| crystal | space group | system | functional | remark | result |
|---|---|---|---|---|---|
| alpha-Al$_{2}$O$_{3}$ | #167 | small hole polaron | r²SCAN | - | stabilisation energy of the self-trapped state 0.81 eV; trap level above the valence band edge 2.37 eV; lattice deformation energy 1.56 eV; hopping barrier 0.05 eV |
| Y$_{3}$LaO$_{6}$ | #5 | small electron polaron | r²SCAN | - | stabilisation energy of the self-trapped state 0.42 eV; level depth from the CBM (E$_{CBM}$ − E) 1.45 eV; lattice deformation energy 1.03 eV |
| ordered Mg$_{0.5}$Cd$_{0.5}$O | #8 | small hole polaron | r²SCAN | - | stabilisation energy of the self-trapped state 0.16 eV; trap level above the valence band edge 0.84 eV; lattice deformation energy 0.68 eV |
| ordered Sr$_{0.75}$Ca$_{0.25}$O | #65 | small hole polaron | r²SCAN | - | stabilisation energy of the self-trapped state 0.36 eV; trap level above the valence band edge 1.49 eV; lattice deformation energy 1.13 eV; hopping barrier 0.06 eV |
| monoclinic WMgO$_{4}$ | - | small electron polaron | r²SCAN | - | stabilisation energy of the self-trapped state 0.39 eV; level depth from the CBM (E$_{CBM}$ − E) 1.25 eV; lattice deformation energy 0.86 eV; hopping barrier 0.07 eV |
| ScLi$_{2}$IO$_{6}$ | #146 | small hole polaron | r²SCAN | - | stabilisation energy of the self-trapped state 0.80 eV; trap level above the valence band edge 2.13 eV; lattice deformation energy 1.33 eV; hopping barrier 0.33 eV |
| Ga$_{2}$TeS$_{4}$ | #87 | small electron polaron | r2SCAN+rVV10 | - | stabilisation energy of the self-trapped state 0.43 eV; level depth from the CBM (E$_{CBM}$ − E) 1.26 eV; lattice deformation energy 0.83 eV; hopping barrier 0.34 eV |
| Ga$_{2}$TeSe$_{2}$ | #109 | small electron polaron | r2SCAN+rVV10 | no self-trapped carrier was found | stabilisation energy of the self-trapped state 0.00 eV |
| Cu2HgSiSe2S2 | Fmm2 | self-trapped hole | r²SCAN | no self-trapped carrier was found | stabilisation energy of the self-trapped state 0.00 eV |
| TiAg$_{2}$F$_{6}$ | #136 | small electron polaron | r²SCAN | - | stabilisation energy of the self-trapped state 0.77 eV; level depth from the CBM (E$_{CBM}$ − E) 1.68 eV; lattice deformation energy 0.91 eV; hopping barrier 0.24 eV |
| IrPS | #198 | small hole polaron | r²SCAN | no self-trapped carrier was found | stabilisation energy of the self-trapped state 0.00 eV |
| Mo$_{3}$InLiO$_{8}$ | #156 | small hole polaron | r²SCAN | - | stabilisation energy of the self-trapped state 0.43 eV; trap level above the valence band edge 1.06 eV; lattice deformation energy 0.63 eV; hopping barrier 0.18 eV |
| wurtzite-stannite Cu2ZnGeS4 | Pmn21 | self-trapped hole | r²SCAN | no self-trapped carrier was found | stabilisation energy of the self-trapped state 0.00 eV |
| bismite (Bi$_{2}$O$_{3}$) | - | small electron polaron | r²SCAN | - | stabilisation energy of the self-trapped state 0.09 eV; level depth from the CBM (E$_{CBM}$ − E) 0.86 eV; lattice deformation energy 0.77 eV |
| ordered ZnSe$_{0.5}$S$_{0.5}$ | #115 | small electron polaron | r²SCAN | no self-trapped carrier was found | stabilisation energy of the self-trapped state 0.00 eV |
| tetragonal SnSrO$_{3}$ | - | small hole polaron | r²SCAN | - | stabilisation energy of the self-trapped state 0.48 eV; trap level above the valence band edge 1.52 eV; lattice deformation energy 1.04 eV |
| Ba3SrSb2O9 | P-1 | self-trapped hole | r²SCAN | - | stabilisation energy of the self-trapped state 0.89 eV; trap level above the valence band edge 2.50 eV; lattice deformation energy 1.61 eV |
| ordered ZnTe$_{0.125}$Se$_{0.875}$ | #216 | small electron polaron | r²SCAN | no self-trapped carrier was found | stabilisation energy of the self-trapped state 0.00 eV |
| AgTmSe$_{2}$ | #19 | small electron polaron | r²SCAN | no self-trapped carrier was found | stabilisation energy of the self-trapped state 0.00 eV |
| Ta2FePtSn2 | I-42d | self-trapped electron | r²SCAN | no self-trapped carrier was found | stabilisation energy of the self-trapped state 0.00 eV |
| GeSiS3 | P21/c | self-trapped electron | r2SCAN+rVV10 | - | stabilisation energy of the self-trapped state 0.08 eV; level depth from the CBM (E$_{CBM}$ − E) 1.54 eV; lattice deformation energy 1.46 eV |
| BaSiP$_{2}$O$_{8}$ | #12 | small hole polaron | r²SCAN | - | stabilisation energy of the self-trapped state 0.62 eV; trap level above the valence band edge 2.31 eV; lattice deformation energy 1.69 eV; hopping barrier 0.12 eV |
| Ba2Ho(BO3)2Cl | P21/m | self-trapped electron | r²SCAN | - | stabilisation energy of the self-trapped state 0.44 eV; level depth from the CBM (E$_{CBM}$ − E) 1.46 eV; lattice deformation energy 1.02 eV |
| BiO(IO3) | Pca21 | self-trapped electron | r2SCAN+rVV10 | - | stabilisation energy of the self-trapped state 0.24 eV; level depth from the CBM (E$_{CBM}$ − E) 2.13 eV; lattice deformation energy 1.89 eV |
| ordered MgSiAs$_{0.5}$P$_{1.5}$ | #5 | small hole polaron | r²SCAN | no self-trapped carrier was found | stabilisation energy of the self-trapped state 0.00 eV |
| ordered ZnSn$_{0.5}$Si$_{0.5}$As$_{2}$ | #82 | small hole polaron | r²SCAN | no self-trapped carrier was found | stabilisation energy of the self-trapped state 0.00 eV |
| InGa7N8 | Cm | self-trapped electron | r²SCAN | no self-trapped carrier was found | stabilisation energy of the self-trapped state 0.00 eV |
| Cs$_{3}$YP$_{2}$O$_{8}$ | #4 | small hole polaron | r²SCAN | - | stabilisation energy of the self-trapped state 1.05 eV; trap level above the valence band edge 2.38 eV; lattice deformation energy 1.33 eV; hopping barrier 0.45 eV |
| BiY$_{3}$O$_{7}$ | #2 | small hole polaron | r²SCAN | - | stabilisation energy of the self-trapped state 0.78 eV; trap level above the valence band edge 1.93 eV; lattice deformation energy 1.15 eV |
| CdHoCsTe$_{3}$ | #63 | small hole polaron | r2SCAN+rVV10 | no self-trapped carrier was found | stabilisation energy of the self-trapped state 0.00 eV |
| AgCu3O2 | R-3m | self-trapped hole | r²SCAN | no self-trapped carrier was found | stabilisation energy of the self-trapped state 0.00 eV |
| BaGeOF$_{4}$ | #57 | small electron polaron | r²SCAN | - | stabilisation energy of the self-trapped state 1.03 eV; level depth from the CBM (E$_{CBM}$ − E) 3.50 eV; lattice deformation energy 2.47 eV; hopping barrier 0.50 eV |